Calculated properties

We ran DFT (r2SCAN) on Ba$_5$Ca (P4/mmm) and found that its saturation magnetic polarisation J$_s$ is 0.009 T and its degree of spin polarisation at the Fermi energy is 16 %.
When BiSbS$_3$ (Pnma) is calculated with r²SCAN+rVV10 and r²SCAN, the most intense Raman peak is 256 cm-1, the area % of the strongest Raman peak is 25, the Raman scattering efficiency S of the strongest mode is 12000 ×10⁻⁹ per cm per sr, the Raman efficiency summed over all modes is 49000 ×10⁻⁹ per cm per sr and the mean ε$_∞$ is 10.44.
When holes in NASICON-type SrZr$_4$(PO$_4$)$_6$ is calculated with r²SCAN + spin-orbit coupling (remark: The holes are so heavy that they may hop rather than move in bands, which the calculation assumes), the Seebeck coefficient at room temperature and a carrier concentration of 1e+18 cm⁻³ is 779 μV/K, the Seebeck coefficient at room temperature and a carrier concentration of 1e+19 cm⁻³ is 580 μV/K, the Seebeck coefficient at room temperature and a carrier concentration of 1e+20 cm⁻³ is 382 μV/K and the Seebeck coefficient at room temperature and a carrier concentration of 1e+21 cm⁻³ is 181 μV/K.
We ran hybrid DFT (HSE06) on the (P$_{\mathrm{Si}}$ + P$_{\mathrm{Si}}$) complex in hafnon (HfSiO$_4$) and found that its net spin moment at charge +2 is 0 Bohr magnetons, its net spin moment at charge 0 is 0 Bohr magnetons and its net spin moment at charge -2 is 0 Bohr magnetons.
We ran r²SCAN+U on Ba$_3$Fe$_2$PdO$_9$ (P$\bar{3}$m1) (temp. 300 K) (remark: metallic, and in good metals electrons carry most of the heat; the lattice part leaves out scattering by electrons, so may be too high) and found that its phonon thermal conductivity is 2.7 W m⁻¹ K⁻¹, its isotopically pure lattice thermal conductivity is 2.7 W m⁻¹ K⁻¹, its lattice contribution to the thermal conductivity with 100 nm grains is 2.3 W m⁻¹ K⁻¹, its lattice component of thermal diffusivity is 0.96 mm²/s, its volumetric specific heat at constant volume is 2.82 MJ/(m³ K) and its heat-capacity-weighted relative anharmonic linewidth (% of phonon frequency) is 6.3.
We ran DFT (r2SCAN) on CaTi$_2$N$_3$ (P$\bar{3}$m1) and found that its bulk modulus B$_0$ is 222 GPa.
When CdTiO$_3$ (Pna2$_1$) is calculated with Boltzmann equation in r²SCAN, the wave-like tunneling fraction of the lattice thermal conductivity at room temperature calculated with r2SCAN is 30.75 %, the ratio of κ$_L$ in the most conductive direction to that in the least conductive at room temperature (Boltzmann transport, r²SCAN) is 1.28, the smallest principal value of the lattice thermal conductivity tensor at room temperature from the Boltzmann transport equation with r²SCAN is 2.87 W m⁻¹ K⁻¹, the mean relative phonon linewidth at room temperature (r2SCAN) is 4.9 % and the isotropic average of the lattice thermal conductivity tensor at room temperature (Boltzmann transport, r2SCAN meta-GGA) is 3.33 W m⁻¹ K⁻¹.
We ran PET-MAD-S 1.6 (machine-learned potential) on TiMoGeC$_3$ (P3m1) (-1.6% (0001) biaxial strain) and found that its wavenumber of the lowest-lying optical phonon at the Brillouin zone centre (negative if imaginary) is 54.25 cm-1.
When cubic Ca(100) on B1 MgO(100) is calculated with r²SCAN+rVV10, the minimum distance across the interface d$_{min}$ is 2.48 angstrom and the potential step due to the interface dipole is 1.10 eV.
When ZrCoNiSi$_2$ (I$\bar{4}$m2) is calculated with hybrid DFT (HSE06), the elastic tensor component C$_{13}$ is 122.6 GPa, the elastic tensor component C$_{33}$ is 288.2 GPa, the elastic tensor component C$_{44}$ is 116.6 GPa, the largest local magnetic moment (spin contribution) is 1.515 Bohr magnetons, the isotropic Poisson ratio (VRH) is 0.250 and the aggregate compressional wave velocity V$_P$ is 6.949 km s⁻¹.
We ran DFT (r2SCAN) on Cr$_2$CoP$_3$ (Pm) and found that its log-log slope of magnetic moment versus volume is 2.94 and its bulk modulus of elasticity is 122 GPa.
We ran DFT (r2SCAN) on Sc3Pd (Cmcm) and found that its N(E$_F$) is 0.85 per eV per atom.
When MgZr$_2$Ir$_9$ (P4/mmm) is calculated with DFT (r2SCAN) (remark: metallic, and in good metals electrons carry most of the heat), the Pugh ratio (K/G) is 2.03, the P-wave velocity V$_P$ is 5.09 km s⁻¹, the sound velocity v$_T$ (shear mode) is 2.78 km s⁻¹, the Debye sound velocity v$_D$ is 3.10 km s⁻¹, the Θ$_D$ is 372 K and the minimum phonon thermal conductivity is 0.97 W m⁻¹ K⁻¹.
When Y$_3$FeAl$_3$Sn$_2$ (P$\bar{6}$2m) is calculated with DFT (r2SCAN), the mean-field critical temperature is 832 K, the Curie–Weiss temperature is -1030 K, the bandwidth of spin-wave excitations is 197 meV, the maximum magnon velocity v$_{max}$ is 130 km s⁻¹ and the velocity of the slowest spin waves is 12 km s⁻¹.
When the (11-20) surface of Al2NP (R3m) (6.9 Å film) is calculated with LAK (remark: doubtful: it includes the strain energy of another functional's geometry), the surface energy γ is 0.53 J/m².
We ran DFT (r2SCAN) on Ho$_3$Au$_3$Sb$_4$ (I$\bar{4}$3d) and found that its G is 44 GPa and its Young's modulus E is 113 GPa.
We ran DFT (r2SCAN) on CaAl$_2$SiO$_6$ (Cc) and found that its largest ω$_{LO}$ among the polar modes is 1091 cm-1.
When NiCo(PO$_4$)$_2$ (P2$_1$/m) is calculated with r²SCAN+U, the average volume per atom is 10.8 A^3/atom.
When the (Cd$_{\mathrm{Ga}}$ + O$_{\mathrm{P}}$) complex in zincblende GaP is calculated with hybrid DFT (HSE06) (remark: shallow levels aren't counted), the highest stable charge state is 0 e and the lowest charge at which the defect is stable is -2 e.
We ran DFT (r2SCAN) on Zn$_{11}$InGa (C2/m) and found that its Im ε$_{inter}$ at ħω = 3 eV is 7.6 and its Im ε$_{inter}$ at ħω = 5 eV is 1.6.
We ran r²SCAN+rVV10 on the (010) surface of Rb2UO2Cl4·2H2O (P-1) and found that its E$_{vac}$ − E$_{CBM}$ (semilocal DFT) is 4.75 eV and its surface ionization energy (IE) calculated with a semilocal XC functional is 7.33 eV.
We ran DFT (r2SCAN) on Mg$_2$Rh$_3$Ge (Cmmm) and found that its 400–700 nm absorption cross section per volume of a sphere in water in the small-particle limit is 18 μm²/μm³ and its 700–1350 nm absorption cross section per volume of a sphere in water in the small-particle limit is 5.8 μm²/μm³.
We ran r²SCAN+rVV10 with HSE06 band edges on a GeSe/ZrNI van der Waals heterostructure and found that its ΔE$_c$ (top layer relative to the bottom layer) is 1.065 eV.
We ran DFT (r2SCAN) on Hf4Ir3RhPt4Zn4 (P-43m) and found that its density is 16.01 g cm⁻³, its avg. NN distance r$_{NN}$ is 2.733 angstrom, its cell length a is 6.321 angstrom and its avg. NN distance at the Hf site (8 neighbors) is 2.737 angstrom.
When CuCo$_3$(PO$_4$)$_4$ (Pm) is calculated with r²SCAN+U, the b-axis hole mass m$_h$,b is 1.6 m_0, the hole effective mass at 2° from the c* axis is 6.0 m_0 and the effective mass of holes at 2° to the a-axis is 15 m_0.
We ran r²SCAN+U on Mg$_2$NiWO$_6$ (P2$_1$/c) and found that its E$_f$ is -2.34 eV/atom.
We ran r²SCAN+U on RaLaCoIrO$_6$ (P1) and found that its distance to the convex hull is 59 meV/atom, its density is 9.01 g cm⁻³ and its spin-orbit-corrected formation energy per atom is -2.184 eV/atom.
When Mg$_3$PdZn (C2/m) is calculated with DFT (r2SCAN), the mean atoms-in-molecules (AIM) basin volume for Mg is 7.0 Å³, the mean atoms-in-molecules (AIM) basin volume for Pd is 36.5 Å³ and the mean atoms-in-molecules (AIM) basin volume for Zn is 30.0 Å³.
We ran r²SCAN+rVV10 shifted to the HSE06 gap on ordered Ba$_2$NI$_{0.5}$Cl$_{0.5}$ (R$\bar{3}$m) and found that its real part of the refractive index at 589 nm with the electric field perpendicular to c is 2.42 and its refractive index n in the crystallographic c direction at λ = 589 nm is 2.44.
When CdTl4Sb4Te (R3m) is calculated with LAK (remark: doubtful: it includes the strain energy of another functional's geometry), the E$_f$ is -0.01 eV/atom.
When CsNiNpSe3 (P21/m) is calculated with r²SCAN+rVV10, the E$_F$-referenced center of mass of the occupied Np 5f partial DOS is -0.75 eV, the 4p orbital population per Se atom (occupied states) is 4.7 and the E$_F$-referenced center of mass of the occupied Se 4p partial DOS is -2.84 eV.
When C$_{14}$H$_{28}$N$_4$O$_{18}$S$_2$V$_2$ (P$\bar{1}$) is calculated with r²SCAN+rVV10, the G is 10.7 GPa, the Young's modulus E is 27.9 GPa, the Poisson's ratio is 0.31, the density is 1.99 g cm⁻³, the bulk modulus of elasticity is 22.6 GPa and the elastic anisotropy (universal index) is 1.3.